First-principles data

| Crystal | Symmetry | Functional | Remark | net magnetic moment per f.u. [μ_B] |
|---|---|---|---|---|
| cubic boron trioxide (B2O3) | Ia-3, #206 | r²SCAN | - | 0.00 |
| orthorhombic CsF7Hg2 | Cmmm, #65 | r²SCAN+rVV10 | - | 0.00 |
| orthorhombic Hf2NSc | C222_1, #20 | r²SCAN | - | 0.00 |
| Ba2NiCu2N2 | Cmce | r²SCAN | - | 0.00 |
| tetragonal BaCoP2V | I-4m2, #119 | r²SCAN | another spin order may be lower | 2.31 |
| triclinic Fe2O5V | P-1, #2 | r²SCAN+rVV10 | - | 4.0 |
| InVO4 | P-1 | r²SCAN+rVV10 | - | 0.00 |
| monoclinic F5FePu | C2/c, #15 | r²SCAN+U | - | 0.00 |
| tetragonal Ca2Nb8O11 | I4/mmm, #139 | r²SCAN | - | 0.00 |
| monoclinic Ag2O4Y | C2/c, #15 | r²SCAN | - | 0.00 |
| AgCuZr2F11 | Cmmm | r²SCAN | - | 0.00 |
| monoclinic GaGeSm2 | P2_1/m, #11 | r²SCAN | 4f moments left out; the magnetic order is undecided | 0.74 |
| orthorhombic B4GeO7 | Pmn2_1, #31 | HSE | - | 0.00 |
| hexagonal CoPd | P-6m2, #187 | GGA-PBEsol | - | 2.24 |
| trigonal GeInO3 | P-31m, #162 | HSEsol | - | 0.00 |
| orthorhombic iron oxyfluoride (FeOF) | Amm2, #38 | r²SCAN+rVV10 | - | 0.00 |
| rhombohedral IrOsSbSnTa2 | R3m, #160 | r²SCAN+rVV10 | - | 0.00 |
| tetragonal Te8VZr | P422, #89 | TPSS | another spin order may be lower | 0.81 |
| tetragonal CrNbO6Sr2 | I4/m, #87 | r²SCAN+rVV10 | - | 0.00 |
| 1T-platinum disulfide | P-3m1, #164 | rev-vdW-DF2 | - | 0.00 |
| CaTiO3 | Pna21 | r²SCAN | - | 0.00 |
| triclinic Ag7Cd4Ge4PbS16 | P1, #1 | r²SCANh | - | 1.00 |
| rhombohedral Br6Cu2Mo | R-3, #148 | SOGGA | - | 2.00 |
| trigonal HfIn2N9Y6 | P-31m, #162 | r²SCAN | - | 0.00 |
| Fe6CoGe | C2/m | GGA-PBEsol | another spin order may be lower | 14.91 |
| K2NiF4-type CrO4Sr2 | - | r²SCAN+rVV10 | - | 0.00 |
| monoclinic Cu5MoO4 | C2/c, #15 | r²SCAN | - | 0.00 |
| rhombohedral Na7O6Sb | R3, #146 | r²SCANh | - | 0.00 |
| monoclinic Ca2O6VW | P2_1/c, #14 | r²SCAN | - | 0.00 |
| Fe2Co3Pd | P4mm | HSE | doubtful: the cell isn't fully relaxed; another spin order may be lower | 12.58 |
| tetragonal Al2Au2Zr | I4/mmm, #139 | r²SCAN | - | 0.85 |
| monoclinic Au2NiPt | P2/m, #10 | LDA | - | 0.40 |